Computed values

r2SCAN predicts that Pd2PtAu6 (C2/m) has a shortest Au–Au bond length of 2.75 Å, a shortest Pd–Au bond length of 2.77 Å and a shortest Pt–Au bond length of 2.81 Å.

r2SCAN gives InNbO4 (Pnc2) a strongest IR peak position of 510 cm-1, an intensity of the strongest IR band of 1478 km/mol, a total intensity of the IR-active modes of 7485 km/mol and an ωLO,max of 809 cm-1.

RPA+ on r2SCAN's orbitals predicts that chlorine interstitial migration in GaN (wurtzite, q = +1) (remark: this method missed its lab check) has a migration energy for three-dimensional diffusion of 1.13 eV.

r2SCAN predicts that Ta4NiIr7 (C2/m) (+1% biaxial strain parallel to (001)) has a lowest ω_opt(Γ) (< 0 if imaginary) of 57.58 cm-1.

r2SCAN+rVV10 with HSE06 band edges gives the SrCuAs(10-10) [P63/mmc]/InGaAs2(001) [P-4m2] [zincblende (100)] heterojunction a valence band offset (film relative to the substrate) of 0.523 eV and a conduction band offset (film relative to the substrate) of 0.489 eV.

r2SCAN gives Ti2MnRu (Fm-3m) an unscreened Drude ħω_p of 5.16 eV, a lowest volume plasmon energy Ep of 10.37 eV, a solar absorptance of an opaque sample of 42 %, a visible transmittance T_vis at a film thickness of 10 nm of 19 % and a mean imaginary part of the interband dielectric function from 800 to 2500 nm of 32.

r2SCAN predicts that CaMg3Zn (P21/m) has a density of states at the Fermi level of 0.46 per eV per atom.

r2SCAN+rVV10 gives Ca4Zr3O10 (I4/mmm) a formation enthalpy of -3.4 eV per atom.

r2SCAN+rVV10 predicts that Cs2TlRhBr6 (Fm-3m) has a shortest Rh–Br bond length of 2.50 Å, a shortest Tl–Br bond length of 3.03 Å and a shortest Cs–Br bond length of 3.92 Å.

r2SCAN+rVV10 gives C9H16N2O7S (P21) a me* (DOS) of 6.1 m0, an effective density of states at the conduction band edge at room temperature of 3.7e+20 per cm³, a gap to the next-higher conduction band of 0.00 eV, an effective mass of holes of 7.0 m0, an effective hole mass for density of states calculations of 7.3 m0 and an effective density of states in the valence band at room temperature of 4.9e+20 per cm³.

HSE06 gives SrLa4Al6O16 (Pm) a calculated Eg of 5.3 eV.

N12 predicts that Si6CSn3Ge2 (C2) (remark: doubtful: it includes the strain energy of another functional's geometry) has a formation enthalpy of 0.3 eV per atom.

r2SCAN + spin-orbit coupling predicts that CB electrons in GaNb3O9 (Pmc21) has a thermopower S with 1e+18 carriers/cm³ at 600 K of -713 uV/K, a thermopower S with 1e+19 carriers/cm³ at 600 K of -515 uV/K, a thermopower S with 1e+20 carriers/cm³ at 600 K of -319 uV/K and a thermopower S with 1e+21 carriers/cm³ at 600 K of -135 uV/K.

r2SCAN+rVV10 gives amorphous Hf-Y-Al-O-N (cation ratio Hf:Y:Al = 54:38:8, N/(N+O) = 0.19) (remark: a learned potential made the glass) a specific mass of 7.44 g/cm³.

r2SCAN gives RbCeRuH6 (F-43m) a formation enthalpy of -0.4 eV per atom.

r2SCAN+rVV10 shifted to the HSE06 gap predicts that C10H10Cl6N2O2U (P-1) has a refractive index in the long-wavelength limit of 1.73, an electronic part of the relative permittivity (εel) of 3.00, an index of refraction at 589 nm of 1.76, a birefringence in the long-wavelength limit of 0.257, a birefringence (λ = 589 nm) of 0.280 and a V-number of 31.

r2SCAN gives ZrTi2Ni2 (P4/mbm) a shortest Ni–Ni bond length of 2.54 Å, a shortest Ti–Ni bond length of 2.56 Å and a shortest Zr–Ni bond length of 2.82 Å.

r2SCAN predicts that the (11-2) surface plane of Cu2CdGeSeS3 (Cm) has a specific surface energy of 0.5 J/m².

r2SCAN+U predicts that Ba2Cu3ScO6 (P4/mmm) has a shortest Cu–O bond length of 1.81 Å, a shortest Sc–O bond length of 2.31 Å and a shortest Ba–O bond length of 2.74 Å.

r2SCAN+rVV10 gives NbBr2F2 (Immm) a formation enthalpy of -2.2 eV per atom.

r2SCAN+rVV10 shifted to the HSE06 gap predicts that Fr2KInCl6 (Fm-3m) has a direct absorption edge (α = 10 μm⁻¹) of 5.98 eV, an α_dir(589 nm) of 0.00 per μm and a η_max of an ideal 0.5 μm thick solar cell (direct transitions only) of 0.0 %.

r2SCAN gives TaMnFeAl (F-43m) a G of 71.8 GPa, an E of 186 GPa, a lateral contraction ratio ν of 0.29, a volumetric mass density of 9.24 g/cm³, a bulk modulus of 150 GPa and a universal anisotropy index A^U of 1.9.

HSE06 predicts that TaCoSe5 (Cmcm) (uniaxial strain ∥ [100]: +1.5%) has a calculated Eg of 0.0 eV.

r2SCAN predicts that Ba2GaSn2 (C2/m) has a Ba 5p orbital occupancy per atom of 6.0, an occupied Ba 5p band center relative to the Fermi level of -14.14 eV, a Ga 4s orbital occupancy per atom of 1.3, an occupied Ga 4s band center relative to the Fermi level of -6.44 eV, a Ga 4p orbital occupancy per atom of 2.4 and an occupied Ga 4p band center relative to the Fermi level of -3.06 eV.

r2SCAN+rVV10 shifted to the HSE06 gap predicts that Sr(SeH)I (P63mc) has an ordinary refractive index at 589 nm of 1.96 and a refractive index along the c axis at 589 nm of 1.95.

r2SCAN + spin-orbit coupling predicts that CB electrons in BiO2 (C2/c) has a maximum PF/τ at room temperature of 8.2 ×10¹⁰ W/(m K² s), a maximum PF/τ at 600 K of 19 ×10¹⁰ W/(m K² s) and a maximum PF/τ at 900 K of 29 ×10¹⁰ W/(m K² s).

r2SCAN shifted to the HSE06 gap predicts that SiO2 (C2/m) has a direct absorption edge (α = 1 μm⁻¹) of 9.13 eV, a calculated absorption onset relative to the band gap of 1.49 eV, a direct absorption edge (α = 10 μm⁻¹) of 9.49 eV, an α_dir(589 nm) of 0.00 per μm and a η_max of an ideal 0.5 μm thick solar cell (direct transitions only) of 0.0 %.

r2SCAN predicts that Pd7Al (I4/mmm) (-1.6% biaxial strain parallel to (001)) has a V/N of 15 Å³ per atom.

DD-RSH-CAM predicts that the point defect Pt_i in 3C-SiC (remark: further charges may be stable) has a PL FWHM (300 K, hole capture, initial charge 0) of 0.38 eV.

r2SCAN predicts that TiTa8W2 (C2/m) has a G of 73 GPa and an E of 197 GPa.

HSE06 gives V on Mg's site in Mg4ZnSe5 (R3m) (site 3a at 0 0 0.4) an E(+/0) - E_VBM of 1.64 eV and an E_CBM - E(+/0) of 1.40 eV.

r2SCAN gives double perovskite Ba2ScNbO6 (Fm-3m) (4 GPa) a lowest ω_opt(Γ) (< 0 if imaginary) of 101.0 cm-1, a direction-averaged lattice contribution to the thermal conductivity at room temperature of 8.128 W/(m·K) and a directionally averaged lattice thermal conductivity at room temperature without isotope scattering of 8.155 W/(m·K).